| compound | space group | method | reflectance at 450 nm [%] | reflectance at 550 nm [%] | reflectance at 633 nm [%] | reflectance at 650 nm [%] |
|---|---|---|---|---|---|---|
| NaAmO2 | I41/amd | r2SCAN meta-GGA | 11 | 7 | 3 | 2 |
| intermetallic La3Au5Zn6 | Immm, #71 | r2SCAN meta-GGA | 54 | 63 | 63 | 64 |
| La3O2N | Fddd, #70 | r2SCAN meta-GGA | 4 | 49 | 81 | 85 |
| yttrium palladium platinum silicide Y2PdPt4Si3 | P-4m2, #115 | r2SCAN meta-GGA | 40 | 45 | 51 | 53 |
| CaPt2Cu3 | P6/mmm | r2SCAN meta-GGA | 47 | 54 | 59 | 60 |
| intermetallic CaSc2Cu3 | P4/mmm, #123 | r2SCAN meta-GGA | 33 | 43 | 54 | 55 |
| Y2BiSe | R-3m | r²SCAN+rVV10 | 38 | 30 | 29 | 30 |
| Pd2TaIn | P4/mmm | r2SCAN meta-GGA | 42 | 47 | 54 | 54 |
| yttrium ruthenium antimonide Y5Ru2Sb | I4/mcm, #140 | r2SCAN meta-GGA | 49 | 51 | 54 | 54 |
| intermetallic La2RuPd | P4/mmm, #123 | r2SCAN meta-GGA | 53 | 57 | 54 | 54 |
| zirconium nickel aluminum germanide Zr3NiAl3Ge2 | P-62m, #189 | r2SCAN meta-GGA | 48 | 49 | 53 | 54 |
| intermetallic ScNi2Sn3 | I4/mmm, #139 | r2SCAN meta-GGA | 52 | 53 | 56 | 57 |
| scandium magnesium boride ScMgB | P-3m1, #164 | r2SCAN meta-GGA | 60 | 74 | 68 | 66 |
| hafnium copper indium carbide Hf4CuInC2 | P-6m2, #187 | r2SCAN meta-GGA | 41 | 37 | 52 | 52 |
| hafnium nickel phosphide Hf4NiP | P4/mcc, #124 | r2SCAN meta-GGA | 51 | 52 | 54 | 54 |
| ZrRhIn2 | I4/mmm | r2SCAN meta-GGA | 56 | 57 | 59 | 60 |